DFT results

r2SCAN+U predicts that CrLa$_2$O$_2$I$_4$ [C2/m, No. 12] has a unit-cell volume (36 atoms) of 1078 Å³. PBE+D3(BJ) gives WMo3S6Se2 [P-6m2] a unit cell volume of 214.3 Å³ and a number of formula units Z of 1. GGA-PBEsol predicts that LiGaS$_2$ (lithium gallium sulfide) [I$\bar{4}$2d, No. 122] has a cell volume V of 315.1 Å³ and a number of formula units Z of 4. r2SCAN+rVV10 gives RbPuGe2Cl8 [P-1] a volume of the unit cell (Z = 1) of 364.3 Å³.